First-principles data

compound  symmetry  theory  remark  result
LuAgV4O12  P-1  DFT (PBEsol)  -  volume of the conventional unit cell 263.4 Å³; number of formula units Z 1
MoMnFe  P4122  DFT (r2SCAN)  -  volume of the conventional unit cell 158.2 Å³; number of atoms in the cell 12
Sc4Ni2In5  Pbam  DFT (r2SCAN)  -  volume of the conventional unit cell (Z = 2) 444.4 Å³
CaZnAl2  Cmcm  DFT (r2SCAN)  -  volume of the conventional unit cell (Z = 8) 649.9 Å³
KTaW5S12  Pm  r2SCAN+rVV10  -  volume of the conventional unit cell 433.2 Å³; number of atoms in the cell 19
LaAg4Sn  F-43m  DFT (r2SCAN)  -  volume of the conventional unit cell (Z = 4) 517.0 Å³
body-centered cubic barium  -  LAK  -  volume of the conventional unit cell (2 atoms) 136.4 Å³
Ba2SrAg  P4/mmm  rMS-RPBEl  -  volume of the conventional unit cell (Z = 1) 195.5 Å³
TaPt7  Fm-3m  GFN1-xTB (tight binding)  -  volume of the conventional unit cell 534.7 Å³; number of formula units Z 4
YSc2Al2N5  I4/mmm  DFT (PBEsol)  -  volume of the conventional unit cell 219.9 Å³; number of atoms in the cell 20
wurtzite zinc selenide  P63mc  WC  -  volume of the conventional unit cell (Z = 2) 89.61 Å³
MgLi4P2  P42/mnm  DFT (r2SCAN)  doubtful: two programs disagree under PBEsol  volume of the conventional unit cell (14 atoms) 211.4 Å³
xenotime erbium phosphate  -  RPBE  -  volume of the conventional unit cell 296.9 Å³; number of formula units Z 4
WMo3  Pmma  PET-MAD-S 1.6 (machine-learned potential)  -  volume of the conventional unit cell 126.9 Å³; number of formula units Z 2; volume per atom 15.86 Å³
Ag3SO4F  P-43m  HISS  -  volume of the conventional unit cell (Z = 1) 126.7 Å³
pyrochlore yttrium dititanate  -  HSEsol  -  volume of the conventional unit cell (Z = 8) 997.9 Å³; volume per atom 11.34 Å³